phi-AgIn2
functional: PBEsol
cell volume V (12 atoms): 259.0 Å³